Computed values

DFT-r2SCAN gives ScNbRh6 (No. 225) a shear modulus of 131 GPa, a Young's modulus of 333 GPa, a Poisson ratio of 0.27, a density of 10.8 g/cm³, a hydrostatic bulk modulus of 240 GPa and a universal anisotropy index of 0.46.
Experiment gives MgSiO3 (R-3) a C33 of 382 GPa (ilmenite, single crystal), a C44 of 106 GPa (ilmenite, single crystal) and a C66 of 152 GPa (ilmenite, single crystal). r2SCAN+rVV10 gives MgSiO3 ilmenite an elastic constant C33 of 382 GPa, an elastic constant C44 of 112 GPa and an elastic constant C66 of 158 GPa.